Calculated properties

AgCuAl2 in Imm2 was studied in EAM (force field) (remark: doubtful: it relaxed to a cell whose proportions differ from the given one's by over 8%), where its unit cell volume (8 atoms) equals 126.1 Å³ and its volume per atom equals 15.76 Å³.
Within r²SCAN+rVV10, GaAl2AsSe3 in Pmm2 is found to have a cell volume (Z = 1) of 169.5 Å³ and a volume per atom of 24.21 Å³.
ZrPCl in P-4m2 was studied in vdW-DF-cx, where its conventional cell volume equals 127.2 Å³ and its number of atoms in the cell equals 6.
Within r2SCAN, LaF3 in I4/mmm is found to have a unit-cell volume (Z = 2) of 98.64 Å³.
LuCuAl4 in I4/mmm was studied in r2SCAN, where its unit-cell volume (24 atoms) equals 392.4 Å³.
HfZrNb4N6 in C2/m was studied in PET-OMat-S (machine-learned potential), where its unit cell volume equals 273.0 Å³ and its number of atoms in the cell equals 24.
Within r²SCAN+D3(BJ), diboron trisulfide (B2S3) in Cmc2_1 is found to have a cell volume V (Z = 4) of 282.3 Å³.
TiSn2 in I4/mcm was studied in r2SCAN, where its unit cell volume equals 279.7 Å³ and its number of formula units Z equals 4.
Within rMS-RPBEl, Sc3Ni2Cd in P4/mmm is found to have a unit cell volume of 107.9 Å³, a number of formula units Z of 1 and a volume per atom of 17.98 Å³.
MgZn2Hg2Te5 in Cm was studied in PET-OMat-S (machine-learned potential), where its volume of the conventional unit cell equals 665.7 Å³, its number of formula units Z equals 2 and its volume per atom equals 33.28 Å³.
Ti3PtC in R-3c was studied in r2SCAN, where its volume of the unit cell (hexagonal axes) equals 424.8 Å³ and its number of atoms in the cell equals 30.
tungsten trisulphide (WS3) in P4/nmm was studied in PET-OMAD-S (machine-learned potential), where its cell volume (Z = 2) equals 227.5 Å³.
Within r2SCAN, Ni5Cu2Sn in I4/mmm is found to have a unit cell volume of 187.8 Å³ and a number of formula units Z of 2.
Ba2NiIr3O12 in C2/m was studied in r²SCAN+U, where its unit-cell volume (Z = 2) equals 477.0 Å³.
Zr3Ir2Cu in Cmmm was studied in PET-OMAD-S (machine-learned potential), where its volume of the conventional unit cell (12 atoms) equals 206.4 Å³ and its volume per atom equals 17.20 Å³.
Within SevenNet-l3i5+D3(BJ) (machine-learned potential), HBiSe2O6 in Cmc2_1 is found to have a conventional cell volume of 677.7 Å³, a number of formula units Z of 4 and a volume per atom of 16.94 Å³.
ZrCuSn in P63mc was studied in r2SCAN, where its unit cell volume (6 atoms) equals 112.7 Å³ and its volume per atom equals 18.78 Å³.
La3IrGa3Ge2 in P-62m was studied in r2SCAN, where its unit cell volume equals 202.0 Å³ and its number of atoms in the cell equals 9.
Within PBE, HfTi3S8 in P-4m2 is found to have a unit cell volume (12 atoms) of 226.8 Å³ and a volume per atom of 18.90 Å³.
Within PBEsol, Sc4Te3SeS3 in C2 is found to have a unit cell volume of 510.6 Å³, a number of atoms in the cell of 22 and a volume per atom of 23.21 Å³.
In3GaSb4 in Pmm2 was studied in WC, where its unit cell volume (8 atoms) equals 269.1 Å³.
In2CrF4 in I4/mmm was studied in CHGNet 0.3.0 (machine-learned potential), where its unit cell volume (14 atoms) equals 258.3 Å³.
Within r2SCAN, MnCoAl2 in Imma is found to have a volume of the conventional unit cell (Z = 4) of 204.3 Å³.
MoNO3(AsO4) in C2 was studied in r²SCAN+D4, where its cell volume (Z = 2) equals 286.2 Å³.
beta-cobalt monoaluminide was studied in AM05, where its cell volume V (Z = 1) equals 22.47 Å³ and its volume per atom equals 11.24 Å³.
Within rev-vdW-DF2, Bi2AsS2 in P-1 is found to have a unit-cell volume (10 atoms) of 281.4 Å³.
KZnGaP2 in I-4m2 was studied in r2SCAN, where its unit cell volume equals 220.1 Å³ and its number of atoms in the cell equals 10.
PbHg5S2Te4 in P3m1 was studied in MACE-MPA-0 (machine-learned potential), where its unit cell volume (Z = 1) equals 422.3 Å³.
Within r2SCAN, RuPtAgTi in F-43m is found to have a conventional cell volume (16 atoms) of 244.6 Å³.
Within rev-vdW-DF2, MgZnTe2 in Amm2 is found to have a volume of the conventional unit cell of 222.9 Å³ and a number of atoms in the cell of 8.
Sn2GeTe6 in R-3 was studied in vdW-DF-C09, where its cell volume V (hexagonal axes, Z = 3) equals 806.0 Å³.
Within PBEsol, AlB2-type tungsten diboride in P6/mmm is found to have a cell volume (3 atoms) of 26.09 Å³.